Calculated properties

1. monoclinic Be3(PO4)2·2H2O in C2/c, No. 15: DFT-r2SCAN maximum phonon frequency 3686 cm-1, maximum longitudinal phonon frequency at the Gamma point 3686 cm-1, phonon band center 809 cm-1, equivalent Debye temperature for the first phonon frequency moment 1551 K, largest gap in the phonon spectrum 1714 cm-1, vibrational energy at 0 K 150.4 meV/atom
2. cubic InAu2Er in Fm-3m, No. 225: DFT-r2SCAN maximum phonon frequency 136 cm-1, phonon band center 80 cm-1, equivalent Debye temperature for the first phonon frequency moment 154 K, largest gap in the phonon spectrum 0 cm-1, vibrational energy at 0 K 14.9 meV/atom, isochoric specific heat capacity (298 K) 0.145 J/g·K
3. orthorhombic SnHgAg2Te2Se2 in Fmm2, No. 42: r2SCAN+rVV10 (remark: has imaginary modes; may be too low, without LO-TO splitting) maximum phonon frequency 216 cm-1
4. monoclinic GaRbS2 in C2/c, No. 15: r2SCAN+rVV10 maximum phonon frequency 398 cm-1, maximum longitudinal phonon frequency at the Gamma point 398 cm-1, phonon band center 185 cm-1, equivalent Debye temperature for the first phonon frequency moment 354 K, largest gap in the phonon spectrum 80 cm-1, vibrational energy at 0 K 34.3 meV/atom
5. rhombohedral RhNiF6 in R-3, No. 148: r2SCAN+U maximum phonon frequency 658 cm-1, maximum longitudinal phonon frequency at the Gamma point 658 cm-1, phonon band center 309 cm-1, equivalent Debye temperature for the first phonon frequency moment 592 K, largest gap in the phonon spectrum 48 cm-1, vibrational energy at 0 K 57.4 meV/atom